First-principles data

Task: estimate the r2SCAN result for NbTi3Si4 [Pm].
Answer: mean density of states in a window of roughly ±0.2 eV centred on EF 0.471 states/eV per atom

Task: estimate the r2SCAN result for the (001) surface of Na2TmWO4(PO4) [Ibca] (terminated by 2 O over W, from the bulk band edges) (remark: 4f levels left out).
Answer: surface ionization potential (IP) 7.95 eV